When ReMoRbO$_{7}$ (space group Cmc2$_{1}$, No. 36) is calculated with r2SCAN+U+rVV10, the unit cell volume (40 atoms) is 594.0 Å³ and the volume per atom is 14.85 Å³. We ran PET-OMAD-S (machine-learned potential) on stannous sulfide (space group Pm$\bar{3}$m, No. 221) and found that its unit cell volume (Z = 1) is 42.06 Å³. When TaTe$_{3}$ (space group Cmcm, No. 63) is calculated with r2SCAN+rVV10, the unit cell volume (16 atoms) is 429.9 Å³ and the volume per atom is 26.87 Å³. When VAgKF$_{7}$ (space group Imma, No. 74) is calculated with r2SCAN+U, the unit cell volume is 701.2 Å³ and the number of atoms in the cell is 40. We ran LDA on AuAg (space group P4/mmm, No. 123) and found that its unit cell volume is 32.61 Å³ and its number of formula units Z is 1. We ran r2SCAN+rVV10 on Ta4C2PS2 (space group P63/mmc) and found that its unit cell volume (18 atoms) is 266.6 Å³. We ran N12 on PdAu3Zn4 (space group P4/mmm) and found that its unit cell volume (8 atoms) is 121.7 Å³. When GaZr$_{2}$Mg (space group P4/mmm, No. 123) is calculated with PET-MAD-S 1.6 (machine-learned potential), the unit cell volume is 79.92 Å³ and the number of formula units Z is 1. We ran PBE on ScBiFe2O6 (space group R3) and found that its unit cell volume (hexagonal axes, Z = 3) is 357.6 Å³. When GaSm$_{3}$S$_{6}$ (space group Cmc2$_{1}$, No. 36) is calculated with r2SCAN, the unit cell volume (Z = 4) is 964.0 Å³. When Ba$_{2}$AsO$_{4}$F (space group C2/m, No. 12) is calculated with r2SCAN, the unit cell volume (32 atoms) is 535.0 Å³. We ran r2SCAN+U on Nb$_{2}$Ti$_{3}$FeO$_{12}$ (space group Cmmm, No. 65) and found that its unit cell volume is 395.6 Å³ and its number of formula units Z is 2.